Simulation summary

Compound; Space group; Functional; Result
La3AgSiS7; No. 173; r²SCAN+rVV10; "cell volume (Z = 2) 546.7 Å³; volume per atom 22.78 Å³"
RbCsAg3AuP2; Cm; r²SCAN+SOC; "unit cell volume 514.7 Å³; number of atoms in the cell 16"
AuIn; No. 123; PBEsol; "cell volume 39.86 Å³; number of formula units Z 1"
NiRuRh6; No. 123; r2SCAN; "unit cell volume (Z = 1) 107.0 Å³; volume per atom 13.37 Å³"
Na9Ga4; Cmcm; PET-OMat-S (machine-learned potential); unit cell volume (52 atoms) 1396 Å³
Zr2RhAu6; No. 12; PBEsol; unit cell volume (Z = 2) 311.8 Å³
MgAgAlSe3; No. 8; PBEsol; "cell volume V 298.3 Å³; number of atoms in the cell 12"
Zr3TiSe8; No. 166; r²SCAN+D3(BJ); "cell volume (hexagonal axes) 912.4 Å³; number of atoms in the cell 36"
Ta2V3Mn; No. 166; SOGGA; unit cell volume (hexagonal axes, Z = 3) 253.6 Å³
ScCu2; No. 139; r2SCAN; unit cell volume (Z = 2) 88.98 Å³
Mg2Cr3O8; No. 186; r²SCAN+U; "conventional cell volume 270.1 Å³; number of atoms in the cell 26; volume per atom 10.39 Å³"
TmPt7Sb2; No. 139; r2SCAN; "unit-cell volume 366.2 Å³; number of atoms in the cell 20"
CuAu-type LiBi; -; PBEsol; "volume of the conventional unit cell 46.30 Å³; number of atoms in the cell 2; volume per atom 23.15 Å³"
scandium orthoniobate (ScNbO4); No. 30; MACE-MPA-0 (machine-learned potential); unit cell volume (12 atoms) 145.6 Å³
Ba4CaBi2O2; No. 123; HSE06; "cell volume 292.9 Å³; number of atoms in the cell 9"
Na4BrCl3; No. 221; PET-MAD-S 1.6 (machine-learned potential); "cell volume V 184.9 Å³; number of formula units Z 1"